Calculated properties

With HSE06 with spin-orbit coupling, we obtain for Lu2PtC (R-3m, #166) an E_g (HSE06+SOC) of 0.19 eV, an E_inv (HSE06, negative for inverted bands) of -0.75 eV and a topologically nontrivial band gap calculated with HSE06 of 0.19 eV.